PET-MAD-S 1.6 (machine-learned potential) predicts that rhombohedral AlBN$_{2}$ in R3m has a mean phonon thermal conductivity κ$_{ph}$ at a temperature of 300 K of 34.07 W m⁻¹ K⁻¹, an in-plane (⊥ c) lattice thermal conductivity at 300 K of 28.33 W m⁻¹ K⁻¹, a κ$_{L}$ along the c axis at 300 K of 45.55 W m⁻¹ K⁻¹ and a mean κ$_{lat}$ of the monoisotopic crystal at T = 300 K of 34.47 W m⁻¹ K⁻¹.
DFT (r2SCAN) predicts that tetragonal Cu$_{5}$Li$_{9}$Si$_{5}$ in I$\bar{4}$ has a cell volume per atom of 12.6 Å3/atom.
VASP (PBE+U) predicts that a film of Ga$_{20}$In$_{16}$N$_{36}$ with calcium impurities (thickness = 400 nm, host doping = 4 × 10¹⁷/cm³) has an E$_{t}$ − E$_{v}$ of 0.4694 eV, a log₁₀ τ$_{SRH}$ of -5.68 s, a voltage under open-circuit conditions of 1.45 V and a solar cell efficiency η of 17.7 %.
DFT-PBE predicts that rhombohedral F$_{6}$RbW in R$\bar{3}$m has a largest local moment of 0.43 μ_B, a spontaneous magnetization of 0.08 T and an energy gain of the FM state over the most stable alternative spin configuration of 0.0 meV per magnetic atom.
DFT (r2SCAN) gives cubic CuHgMgSc in F$\bar{4}$3m a density of 7.58 g/cc, a cohesive energy of 2.82 eV/atom and a density of states at the Fermi level of 0.52 per eV per atom.
r2SCAN+rVV10 gives monoclinic ISV in P2$_{1}$/m a density of 4.54 g/cc, an E$_{compound}$ − E$_{competing}$ phases of 30 meV per atom and a cohesive energy of 4.13 eV/atom.
GLLB-SC predicts that defect chalcopyrite CdGa$_{2}$Se$_{4}$ in I$\bar{4}$ has a directionally averaged hole effective mass (harmonic mean) of 0.392 m_0.
DFT (r2SCAN) predicts that orthorhombic C$_{2}$ClLa$_{2}$ in Imma has a density of 5.40 g/cc, an E$_{compound}$ − E$_{competing}$ phases of 117 meV per atom, a cohesive energy of 5.92 eV/atom and a density of states at the Fermi level of 0.55 per eV per atom.
WC+SOC predicts that rock salt ILi (pressurized to 0.5 GPa) has a calculated direct band gap of 3.877 eV. Measurements on ILi (rock salt, Fm-3m) at ambient pressure find a band gap of 6.1 eV (mostly low-temperature values).
r2SCAN+rVV10 gives triclinic B$_{2}$F$_{7}$K in P1 a density of 2.49 g/cc, an E$_{compound}$ − E$_{competing}$ phases of 10 meV per atom and a cohesive energy of 5.14 eV/atom.
DFT (r2SCAN) gives UCoGe in Pnma a density of 11.60 g/cc, an E$_{compound}$ − E$_{competing}$ phases of -49 meV per atom, a cohesive energy of 5.09 eV/atom and a density of states at the Fermi level of 0.48 per eV per atom.
r2SCAN+rVV10 gives rhombohedral GaH$_{6}$N in R3m a net spin moment of 0.00 μ_B/atom.